According to optPBE-vdW, Ba at the K position in monoclinic KNaRu2O6 in #15 (on 1 of 4 sublattice sites) (remark: not the ground state) has a calculated gap between filled and empty levels of 0.029 eV.

At the r2SCAN meta-GGA level, Ru3IrO8 in Immm shows a bulk over shear modulus of 2.46, a longitudinal sound speed of 7.05 km/s, a transverse sound speed of 3.62 km/s, a mean sound speed of 4.06 km/s, a Debye temperature of 551 K and a minimum lattice thermal conductivity of 1.7 W/(m K).